DFT results

According to rSCAN, Ge2SiN4 (Fd-3m) has a unit cell volume (56 atoms) of 521.9 Å³.
At the r2SCAN+SOC level, Rh₂Pd₃Pt₃ (C222, no. 21) shows a unit cell volume (16 atoms) of 235.6 Å³.
According to r²SCAN, PbGe₄Si (P3m1, no. 156) has a unit cell volume (Z = 1) of 150.5 Å³.
According to PET-OMAD-S (machine-learned potential), KSbS₂ (C2/c, no. 15) has a unit cell volume (Z = 4) of 456.8 Å³.
At the r²SCAN level, PdAsS (Pmn21) shows a unit cell volume of 110.8 Å³ and a number of formula units Z of 2.
At the r²SCAN level, RbK2P (Pm-3m) shows a unit cell volume (Z = 4) of 651.2 Å³ and a volume per atom of 40.70 Å³.
According to rigid-ion Morse (force field), TiSi₃O₈ (P3m1, no. 156) has a unit cell volume (12 atoms) of 221.8 Å³.
At the r²SCAN level, TiCo₂Rh (P4/mmm, no. 123) shows a unit cell volume (4 atoms) of 50.88 Å³.
According to r²SCAN, NbW (Fd-3m, no. 227) has a unit cell volume of 268.0 Å³ and a number of formula units Z of 8.
According to GGA-PBEsol, Ti₂GaC MAX phase (P6₃/mmc, no. 194) has a unit cell volume of 106.8 Å³, a number of atoms in the cell of 8 and a volume per atom of 13.35 Å³.
At the GGA-PBE level, HfWO₅ (Pmn2₁, no. 31) shows a unit cell volume (14 atoms) of 203.4 Å³ and a volume per atom of 14.53 Å³.
According to PET-MAD-S 1.6 (machine-learned potential), PbGeSi₁₄C₄ (P1, no. 1) has a unit cell volume of 334.1 Å³ and a number of atoms in the cell of 20.
At the DFT-LDA level, RhFeCoSi (F-43m, no. 216) shows a unit cell volume of 183.0 Å³ and a number of atoms in the cell of 16.
According to HSE, RbCa₄P₂As (P4/mmm, no. 123) has a unit cell volume of 277.8 Å³ and a number of formula units Z of 1.
According to r²SCAN, Sc₂Pd₂Ga (Immm, no. 71) has a unit cell volume (10 atoms) of 180.8 Å³ and a volume per atom of 18.08 Å³.
At the r²SCAN level, IrRh4 (R-3m) shows a unit cell volume (hexagonal axes) of 207.3 Å³ and a number of atoms in the cell of 15.
According to MACE-MPA-0 (machine-learned potential), Hg₃Cd₃STe₅ (Pmmm, no. 47) has a unit cell volume of 338.1 Å³ and a number of atoms in the cell of 12.
According to MACE-MPA-0 (machine-learned potential), GeZr₄O₁₀ (I4/mmm, no. 139) has a unit cell volume of 333.8 Å³ and a number of formula units Z of 2.
At the r²SCAN level, Pd4Cu5Au2 (C2/m) shows a unit cell volume (22 atoms) of 306.2 Å³.
According to r²SCAN, Re₃N (P6₃/mmc, no. 194) has a unit cell volume (Z = 2) of 98.08 Å³.
At the r²SCAN level, NbNiB2 (Pnma) shows a unit cell volume of 153.8 Å³, a number of atoms in the cell of 16 and a volume per atom of 9.610 Å³.
At the r²SCAN level, Zr₂Fe₂Ge₂C (C2/m, no. 12) shows a unit cell volume of 206.2 Å³ and a number of formula units Z of 2.
According to r²SCAN, CsPbIBr2 (Pmn21) has a unit cell volume of 828.5 Å³ and a number of formula units Z of 4.
At the PET-OMAD-S (machine-learned potential) level, HfSnSe₄ (Cmmm, no. 65) shows a unit cell volume (12 atoms) of 314.5 Å³ and a volume per atom of 26.21 Å³.